We ran r2SCAN on Zr6CuZn5 in Immm and found that its DOS at EF is 0.58 per eV per atom.
When K2N2Se in C2/c, #15 is calculated with r2SCAN+rVV10, the cell volume per atom is 23.5 A^3/atom.